{"formula": "L10 TiAl", "case": "external pressure of 5 GPa", "xc": "r2SCAN meta-GGA", "lowest zone-center optical phonon frequency (negative if imaginary) [cm^-1]": 292.5, "phonon-limited in-plane resistivity ρab at 300 K [micro-ohm cm]": 13.36, "c-axis resistivity due to electron-phonon scattering at 300 K [micro-ohm cm]": 24.26, "dimensionless electron–phonon coupling λel-ph": 0.380, "mean free path le of conduction electrons at 300 K [nm]": 6.485, "experiment": "TiAl (phase not stated) at ambient pressure: resistivity = 48.5 μΩ cm (fused sample)"}
{"formula": "fluorite-type AuGa2", "case": "uniaxial strain ∥ [001]: +2.4%", "xc": "CHGNet 0.3.0 (machine-learned potential)", "lowest zone-center optical phonon frequency (negative if imaginary) [cm^-1]": 42.70}
{"formula": "Ag1 Mo1", "sg": "Pmma", "xc": "DFT (PBE)", "lowest zone-center optical phonon frequency (negative if imaginary) [cm^-1]": -110.9}
{"formula": "ScGaN2", "sg": "P-4m2", "xc": "DFT (PBEsol)", "lowest zone-center optical phonon frequency (negative if imaginary) [cm^-1]": 193.7, "direction-averaged lattice contribution to the thermal conductivity at 300 K [W/(m·K)]": 50.61, "κph(300 K) perpendicular to the c axis [W/(m·K)]": 59.34, "lattice thermal conductivity parallel to c (300 K) [W/(m·K)]": 33.14, "average κL at 300 K (isotopically pure) [W/(m·K)]": 52.03}
{"formula": "Se2 Zr1", "case": "ultrathin sheet, ΔL/L0 = +6% along the in-plane direction orthogonal to a shortest lattice vector, other dimensions clamped", "xc": "PET-MAD-S 1.6+D3(BJ) (machine-learned potential)", "lowest zone-center optical phonon frequency (negative if imaginary) [cm^-1]": 97.68}
{"formula": "PtNiAu2", "sg": "P2/m", "xc": "MACE-MPA-0 (machine-learned potential)", "lowest zone-center optical phonon frequency (negative if imaginary) [cm^-1]": 19.68}
{"formula": "delafossite CuAlO2", "sg": "R-3m", "case": "(0001)-plane biaxial strain: -0.5%", "xc": "rigid-ion Morse (force field)", "lowest zone-center optical phonon frequency (negative if imaginary) [cm^-1]": -84.52}
{"formula": "B2 MgAu", "case": "uniaxial strain ∥ [001]: -0.8%", "xc": "PET-OMat-S (machine-learned potential)", "lowest zone-center optical phonon frequency (negative if imaginary) [cm^-1]": 188.4}
{"formula": "Be1 Si1 Zr1", "sg": "P63/mmc", "case": "+1.5% biaxial strain parallel to (10-10), zero out-of-plane strain", "xc": "CHGNet 0.3.0 (machine-learned potential)", "lowest zone-center optical phonon frequency (negative if imaginary) [cm^-1]": 53.87}
{"formula": "As1 B3 N2", "sg": "I-4m2", "xc": "DFT (PBEsol)", "lowest zone-center optical phonon frequency (negative if imaginary) [cm^-1]": 255.6, "direction-averaged lattice contribution to the thermal conductivity at 300 K [W/(m·K)]": 118.0, "κph(300 K) perpendicular to the c axis [W/(m·K)]": 145.6, "average κL at 300 K (isotopically pure) [W/(m·K)]": 122.3}
{"formula": "Cu1 H3 K1", "sg": "I4/mcm", "xc": "PET-OMat-S+D3(BJ) (machine-learned potential)", "lowest zone-center optical phonon frequency (negative if imaginary) [cm^-1]": 106.9}
{"formula": "fluorite-type SrCl2", "sg": "Fm-3m", "case": "(001)-plane biaxial strain: +3%", "xc": "PBE+D3(BJ)", "lowest zone-center optical phonon frequency (negative if imaginary) [cm^-1]": 121.7}
{"formula": "beta-NaN3", "xc": "SevenNet-0 (machine-learned potential)", "lowest zone-center optical phonon frequency (negative if imaginary) [cm^-1]": 143.1}
{"formula": "Mn1 P2 Ru1", "sg": "Pmc21", "xc": "MACE-MPA-0 (machine-learned potential)", "lowest zone-center optical phonon frequency (negative if imaginary) [cm^-1]": 117.7}
{"formula": "Co1 Cu2 Ti1", "sg": "P4mm", "xc": "EAM (force field)", "remark": "doubtful: it relaxed to a cell whose proportions differ from the given one's by over 8%", "lowest zone-center optical phonon frequency (negative if imaginary) [cm^-1]": 172.5}
{"formula": "Hf1 Mo1 N2", "sg": "P-6m2", "xc": "DFT (PBE)", "lowest zone-center optical phonon frequency (negative if imaginary) [cm^-1]": 147.6}
{"formula": "α-Ti", "sg": "P63/mmc", "case": "-0.8% biaxial strain in the (0001) plane", "xc": "PET-MAD-S 1.6 (machine-learned potential)", "lowest zone-center optical phonon frequency (negative if imaginary) [cm^-1]": 120.7}
{"formula": "C2 Pt1 Rb2", "sg": "P-3m1", "xc": "MS2", "lowest zone-center optical phonon frequency (negative if imaginary) [cm^-1]": 37.85}
{"formula": "Ba2 Mg1 S6 W1", "sg": "Fm-3m", "xc": "PET-MAD-S 1.6 (machine-learned potential)", "lowest zone-center optical phonon frequency (negative if imaginary) [cm^-1]": -52.80}
{"formula": "Au1 Co2", "sg": "I4/mmm", "xc": "SevenNet-0 (machine-learned potential)", "lowest zone-center optical phonon frequency (negative if imaginary) [cm^-1]": 82.24}
{"formula": "Au2 Y1", "sg": "I4/mmm", "case": "with the lattice vectors of ScAu2", "xc": "DFT (PBEsol)", "lowest zone-center optical phonon frequency (negative if imaginary) [cm^-1]": 116.2}
{"formula": "α′-Ag3In", "case": "(001)-plane biaxial strain: -0.5%", "xc": "DFT (PBEsol)", "remark": "doubtful: the k-mesh, or the interpolation on it, may be too coarse", "lowest zone-center optical phonon frequency (negative if imaginary) [cm^-1]": 93.94, "phonon-limited in-plane resistivity ρab at 300 K [micro-ohm cm]": 5.224, "c-axis resistivity due to electron-phonon scattering at 300 K [micro-ohm cm]": 5.130, "dimensionless electron–phonon coupling λel-ph": 0.307, "mean free path le of conduction electrons at 300 K [nm]": 18.27}
{"formula": "Fe2 Mn1 Ni12 Pd1", "sg": "R-3m", "xc": "PET-OMat-S (machine-learned potential)", "lowest zone-center optical phonon frequency (negative if imaginary) [cm^-1]": 93.21}
{"formula": "hexagonal La2O3", "xc": "DFT (PBEsol)", "lowest zone-center optical phonon frequency (negative if imaginary) [cm^-1]": 103.9, "direction-averaged lattice contribution to the thermal conductivity at 300 K [W/(m·K)]": 3.936, "κph(300 K) perpendicular to the c axis [W/(m·K)]": 3.927, "lattice thermal conductivity parallel to c (300 K) [W/(m·K)]": 3.954, "average κL at 300 K (isotopically pure) [W/(m·K)]": 3.937}
{"formula": "In", "sg": "Cmce", "xc": "PBE+D3", "lowest zone-center optical phonon frequency (negative if imaginary) [cm^-1]": 48.29}
{"formula": "cristobalite-like BPO4", "xc": "DFT (PBEsol)", "lowest zone-center optical phonon frequency (negative if imaginary) [cm^-1]": 225.3, "direction-averaged lattice contribution to the thermal conductivity at 300 K [W/(m·K)]": 47.40, "κph(300 K) perpendicular to the c axis [W/(m·K)]": 49.70, "lattice thermal conductivity parallel to c (300 K) [W/(m·K)]": 42.80, "average κL at 300 K (isotopically pure) [W/(m·K)]": 47.61}
{"formula": "CuPt-ordered InP0.5As0.5", "sg": "R3m", "xc": "PET-OMAD-S+D3(BJ) (machine-learned potential)", "lowest zone-center optical phonon frequency (negative if imaginary) [cm^-1]": 44.03}
{"formula": "Mo1 N3 Ti1 Zr1", "sg": "I4mm", "xc": "DFT (PBEsol)", "lowest zone-center optical phonon frequency (negative if imaginary) [cm^-1]": 79.02}
{"formula": "AlB2N2P", "sg": "I-4m2", "xc": "DFT (PBEsol)", "lowest zone-center optical phonon frequency (negative if imaginary) [cm^-1]": 277.8}
{"formula": "hcp Ag", "sg": "P63/mmc", "case": "uniaxial strain ∥ [1-100]: +3%", "xc": "EAM (force field)", "lowest zone-center optical phonon frequency (negative if imaginary) [cm^-1]": 75.68}
{"formula": "orthorhombic FeS2", "case": "uniaxial strain ∥ [001]: +1.5%", "xc": "DFT (PBEsol)", "lowest zone-center optical phonon frequency (negative if imaginary) [cm^-1]": 207.9, "direction-averaged lattice contribution to the thermal conductivity at 300 K [W/(m·K)]": 62.68, "average κL at 300 K (isotopically pure) [W/(m·K)]": 68.00, "experiment": "unstrained FeS2 (pyrite, Pa-3): thermal conductivity = 37.9 W/(m K) (273 K)"}
{"formula": "WMoCSi", "sg": "P3m1", "xc": "MACE-MPA-0 (machine-learned potential)", "lowest zone-center optical phonon frequency (negative if imaginary) [cm^-1]": 101.8}